DFT results

At the PBEsol level, WC on 1.8 nm HfO2 and 0.7 nm SiO2, cap plane with 1 Sc, oxygen plane with 3 N shows an interface separation work (W_sep) of 7.67 J m⁻².
According to PBE, the TiN gate on 2.2 nm HfO2 with a 0.5 nm SiO2 interfacial layer and an oxygen plane incorporating 1 C and 2 N has an interface separation work (W_sep) of 7.85 J m⁻².